Simulation summary

## InGaSe2 (R3m)
PBE+D3(BJ) results
unit cell volume (hexagonal axes): 321.7 Å³
number of formula units Z: 3

## Li2SiO3 (lithium metasilicate) (Cmc21)
PBEsol results
unit cell volume: 235.9 Å³
number of formula units Z: 4